First-principles data

Q: What does r²SCAN give for full-Heusler Rh2FeSn [Fm-3m, cubic]?
A: The shortest Rh–Fe bond length is 2.69 Å and the shortest Rh–Sn bond length is 2.69 Å.

Task: estimate the r2SCAN+rVV10 result for Cs5Se2I [I4/mcm].
Answer: shortest Cs–Se bond length 3.42 Å and shortest Cs–I bond length 3.76 Å

Q: What does r2SCAN+rVV10 give for AlSiPo [R-3m, rhombohedral]?
A: The shortest Al–Si bond length is 2.43 Å and the shortest Al–Po bond length is 2.73 Å.

Q: What does r²SCAN give for LaMgAuZn [F-43m]?
A: The shortest La–Au bond length is 3.08 Å, the shortest La–Zn bond length is 3.08 Å and the shortest Mg–Au bond length is 3.08 Å.

Task: estimate the r²SCAN result for double perovskite Cs2AgInF6 [Fm-3m].
Answer: shortest In–F bond length 2.09 Å, shortest Ag–F bond length 2.44 Å and shortest Cs–F bond length 3.21 Å

Q: What does r²SCAN give for EuCuSb [P63/mmc, hexagonal]?
A: The shortest Cu–Sb bond length is 2.58 Å and the shortest Eu–Cu bond length is 3.35 Å.

Q: What does r²SCAN give for hexagonal Li2Ca?
A: The distance between nearest lithium atoms is 3.09 Å and the shortest Li–Ca bond length is 3.64 Å.

Task: estimate the r²SCAN result for ScZr2NbZn8 [R3m].
Answer: distance between nearest zinc atoms 2.56 Å, shortest Zr–Zn bond length 2.95 Å, shortest Nb–Zn bond length 2.97 Å and shortest Sc–Zn bond length 3.02 Å

Q: What does r²SCAN give for AgAuIn4 [P4/mmm]?
A: The shortest Au–In bond length is 2.85 Å and the shortest Ag–In bond length is 2.86 Å.

Task: estimate the r²SCAN result for Eu(BH4)3 [Fm-3c, cubic].
Answer: shortest B–H bond length 1.23 Å and shortest Eu–H bond length 2.36 Å

Task: estimate the r²SCAN result for TiNiGa [P-62m, hexagonal].
Answer: shortest Ni–Ga bond length 2.41 Å and shortest Ti–Ni bond length 2.59 Å

Task: estimate the r²SCAN result for TiMnIr6 [P4/mmm].
Answer: distance between nearest iridium atoms 2.69 Å, shortest Mn–Ir bond length 2.70 Å and shortest Ti–Ir bond length 2.72 Å

Q: What does r²SCAN give for Ca3Au9Al2 [Immm, orthorhombic]?
A: The shortest Au–Al bond length is 2.66 Å, the distance between nearest gold atoms is 2.72 Å and the shortest Ca–Au bond length is 3.12 Å.

Q: What does r²SCAN give for TiTaCrRu [P4mm]?
A: The shortest Ti–Cr bond length is 2.66 Å, the shortest Ta–Cr bond length is 2.67 Å and the shortest Ti–Ru bond length is 2.68 Å.

Task: estimate the r²SCAN result for Y5RhZn4 [P4/mmm].
Answer: shortest Y–Rh bond length 2.99 Å and shortest Y–Zn bond length 3.06 Å

Q: What does r²SCAN give for WCrP2 [Imm2, orthorhombic]?
A: The shortest Cr–P bond length is 2.39 Å and the shortest W–P bond length is 2.43 Å.

Q: What does r²SCAN give for Mg4Pd15Bi [P4/mmm, tetragonal]?
A: The shortest Mg–Pd bond length is 2.76 Å, the distance between nearest palladium atoms is 2.76 Å and the shortest Pd–Bi bond length is 2.81 Å.

Task: estimate the r²SCAN result for ZnScInS3 [Cmcm].
Answer: shortest Zn–S bond length 2.28 Å, shortest Sc–S bond length 2.60 Å and shortest In–S bond length 3.18 Å

Q: What does r²SCAN give for V2RhC [R3m, rhombohedral]?
A: The shortest V–C bond length is 2.00 Å and the shortest V–Rh bond length is 2.64 Å.

Q: What does r²SCAN give for Ba2Ga2Al3 [C2/m, monoclinic]?
A: The distance between nearest aluminum atoms is 2.61 Å, the shortest Ga–Al bond length is 2.63 Å and the shortest Ba–Al bond length is 3.51 Å.

Task: estimate the r2SCAN+rVV10 result for Ba4SbAsO [Cmcm, orthorhombic].
Answer: shortest Ba–O bond length 2.60 Å, shortest Ba–As bond length 3.28 Å and shortest Ba–Sb bond length 3.47 Å

Q: What does r²SCAN give for Lu15YO24 [C2, monoclinic]?
A: The shortest Lu–O bond length is 2.19 Å and the shortest Y–O bond length is 2.23 Å.

Q: What does r²SCAN give for CsBaRhF6 [F-43m, cubic]?
A: The shortest Rh–F bond length is 1.98 Å, the shortest Ba–F bond length is 2.99 Å and the shortest Cs–F bond length is 2.99 Å.

Q: What does r²SCAN give for MnPdZn2 [Fm-3m, cubic]?
A: The shortest Mn–Zn bond length is 2.63 Å and the shortest Pd–Zn bond length is 2.63 Å.

Q: What does r²SCAN give for Fr3GaF6 [Fm-3m, cubic]?
A: The shortest Ga–F bond length is 1.90 Å and the shortest Fr–F bond length is 2.88 Å.

Task: estimate the r²SCAN result for Ti6BeSb2 [P-62m, hexagonal].
Answer: shortest Ti–Be bond length 2.41 Å and shortest Ti–Sb bond length 2.81 Å

Q: What does r2SCAN+U give for ZnNiP2O7 [P21/c, monoclinic]?
A: The shortest P–O bond length is 1.50 Å, the shortest Zn–O bond length is 1.95 Å and the shortest Ni–O bond length is 2.03 Å.

Q: What does r²SCAN give for Cu2AgAu [P4/mmm, tetragonal]?
A: The shortest Cu–Ag bond length is 2.69 Å and the shortest Cu–Au bond length is 2.69 Å.

Task: estimate the r²SCAN result for Bi2OS2 [Cmc21, orthorhombic].
Answer: shortest Bi–O bond length 2.20 Å and shortest Bi–S bond length 2.71 Å

Task: estimate the r²SCAN result for Heusler ScAg2In.
Answer: shortest Ag–In bond length 2.92 Å and shortest Sc–Ag bond length 2.92 Å

Task: estimate the r2SCAN+rVV10 result for Fr3H2Br [P-3m1, trigonal].
Answer: shortest Fr–H bond length 3.25 Å and shortest Fr–Br bond length 3.62 Å

Q: What does r2SCAN+rVV10 give for C8H8Br2N2OSTe [P-1]?
A: The shortest C–H bond length is 1.08 Å, the shortest C–N bond length is 1.31 Å, the distance between nearest carbon atoms is 1.36 Å, the shortest O–S bond length is 1.52 Å, the shortest C–Br bond length is 1.89 Å and the shortest N–Te bond length is 2.00 Å.